Calculated properties

orthorhombic La4Rh8P9 [Cmcm] by r2SCAN => ρλ along the worst axis 84.4 ×10⁻¹⁶ Ω m²
SrC2-II by r2SCAN => √⟨u²⟩ per Cartesian component for Sr at 298 K 0.111 Å, √⟨u²⟩ per Cartesian component for C at 298 K 0.135 Å